monoclinic Be$_2$Cd$_3$SeS$_4$ [#8] / PET-MAD-S 1.6 (machine-learned potential) / volume per atom 21 Å³/atom
PbGe5 [P21/m] / GGA-PBEsol / volume per atom 26 Å³/atom